DFT results

compound & symmetry & method & cell volume V (Z = 1) [Å³] \\
\hline
Ir₃MgZr₂ & P4/mmm & r²SCAN & 101.5 \\